rev-vdW-DF2 run on VTiNbS6 in Cm finished: mean distance from the Ti site to its 6 nearest neighbours = 2.435 Å